Calculated properties

MnFe5CoGe [Cm] by HSE06 hybrid DFT -> computed band gap 0.00 eV